Calculated properties

DFT-r2SCAN predicts that Fe0.75Co0.05B0.1P0.1 metallic glass (remark: a learned potential made the glass) has a vibrational specific heat (harmonic, T = 500 K) of 0.483 J/g·K and a vibrational specific heat (harmonic, T = 600 K) of 0.490 J/g·K.

r²SCAN+rVV10 predicts that amorphous Sb26Se52S22 (remark: a learned potential made the glass) has a vibrational specific heat (harmonic, T = 100 K) of 0.221 J/g·K, a vibrational specific heat (harmonic, T = 150 K) of 0.260 J/g·K, a vibrational specific heat (harmonic, T = 200 K) of 0.279 J/g·K, a vibrational specific heat (harmonic, T = 250 K) of 0.290 J/g·K, a vibrational specific heat (harmonic, T = 300 K) of 0.296 J/g·K and a vibrational specific heat (harmonic, T = 400 K) of 0.303 J/g·K.

r²SCAN+rVV10 predicts that a-Si–Te–S (20 at.% Si, 50 at.% Te and 30 at.% S) (remark: a learned potential made the glass) has a vibrational specific heat (harmonic, T = 100 K) of 0.196 J/g·K, a vibrational specific heat (harmonic, T = 150 K) of 0.233 J/g·K, a vibrational specific heat (harmonic, T = 200 K) of 0.257 J/g·K, a vibrational specific heat (harmonic, T = 250 K) of 0.273 J/g·K, a vibrational specific heat (harmonic, T = 300 K) of 0.283 J/g·K and a vibrational specific heat (harmonic, T = 400 K) of 0.296 J/g·K.

r²SCAN+rVV10 gives a-Ge0.87Si0.13O2 (remark: a learned potential made the glass) a vibrational specific heat (harmonic, T = 100 K) of 0.227 J/g·K, a vibrational specific heat (harmonic, T = 150 K) of 0.327 J/g·K, a vibrational specific heat (harmonic, T = 200 K) of 0.405 J/g·K, a vibrational specific heat (harmonic, T = 250 K) of 0.468 J/g·K, a vibrational specific heat (harmonic, T = 300 K) of 0.519 J/g·K and a vibrational specific heat (harmonic, T = 400 K) of 0.592 J/g·K.

DFT-r2SCAN predicts that Ta0.65Ir0.21Si0.14 metallic glass (remark: a learned potential made the glass) has a vibrational specific heat (harmonic, T = 500 K) of 0.151 J/g·K and a vibrational specific heat (harmonic, T = 600 K) of 0.152 J/g·K.

r²SCAN+rVV10 gives a-Sn0.1Si0.05S0.85 (remark: a learned potential made the glass) a vibrational specific heat (harmonic, T = 500 K) of 0.584 J/g·K and a vibrational specific heat (harmonic, T = 600 K) of 0.593 J/g·K.

r²SCAN+rVV10 predicts that a-Si0.59B0.23Ti0.18O1.885 (remark: a learned potential made the glass) has a vibrational specific heat (harmonic, T = 100 K) of 0.280 J/g·K, a vibrational specific heat (harmonic, T = 150 K) of 0.426 J/g·K, a vibrational specific heat (harmonic, T = 200 K) of 0.549 J/g·K, a vibrational specific heat (harmonic, T = 250 K) of 0.652 J/g·K, a vibrational specific heat (harmonic, T = 300 K) of 0.740 J/g·K and a vibrational specific heat (harmonic, T = 400 K) of 0.876 J/g·K.

DFT-r2SCAN predicts that amorphous W70B17Si13 (remark: a learned potential made the glass) has a vibrational specific heat (harmonic, T = 100 K) of 0.101 J/g·K, a vibrational specific heat (harmonic, T = 150 K) of 0.128 J/g·K, a vibrational specific heat (harmonic, T = 200 K) of 0.144 J/g·K, a vibrational specific heat (harmonic, T = 250 K) of 0.155 J/g·K, a vibrational specific heat (harmonic, T = 300 K) of 0.162 J/g·K and a vibrational specific heat (harmonic, T = 400 K) of 0.171 J/g·K.

r²SCAN+rVV10 gives amorphous silicon calcium boron oxynitride (Ca/(Si+Ca+B) = 0.19, B/(Si+Ca+B) = 0.1, N/(N+O) = 0.71) (remark: a learned potential made the glass) a vibrational specific heat (harmonic, T = 500 K) of 0.946 J/g·K and a vibrational specific heat (harmonic, T = 600 K) of 1.01 J/g·K.

r²SCAN+rVV10 gives a-Zr0.65Ta0.29Hf0.06O2.145 (remark: a learned potential made the glass) a vibrational specific heat (harmonic, T = 100 K) of 0.149 J/g·K, a vibrational specific heat (harmonic, T = 150 K) of 0.230 J/g·K, a vibrational specific heat (harmonic, T = 200 K) of 0.293 J/g·K, a vibrational specific heat (harmonic, T = 250 K) of 0.340 J/g·K, a vibrational specific heat (harmonic, T = 300 K) of 0.375 J/g·K and a vibrational specific heat (harmonic, T = 400 K) of 0.419 J/g·K.

r²SCAN+rVV10 gives amorphous Hf50Y26Si24 oxide (remark: a learned potential made the glass) a vibrational specific heat (harmonic, T = 100 K) of 0.145 J/g·K, a vibrational specific heat (harmonic, T = 150 K) of 0.216 J/g·K, a vibrational specific heat (harmonic, T = 200 K) of 0.273 J/g·K, a vibrational specific heat (harmonic, T = 250 K) of 0.316 J/g·K, a vibrational specific heat (harmonic, T = 300 K) of 0.349 J/g·K and a vibrational specific heat (harmonic, T = 400 K) of 0.392 J/g·K.

r²SCAN+rVV10 gives a-Ge0.2Te0.72Se0.08 (remark: a learned potential made the glass) a vibrational specific heat (harmonic, T = 100 K) of 0.178 J/g·K, a vibrational specific heat (harmonic, T = 150 K) of 0.198 J/g·K, a vibrational specific heat (harmonic, T = 200 K) of 0.207 J/g·K, a vibrational specific heat (harmonic, T = 250 K) of 0.212 J/g·K, a vibrational specific heat (harmonic, T = 300 K) of 0.215 J/g·K and a vibrational specific heat (harmonic, T = 400 K) of 0.218 J/g·K.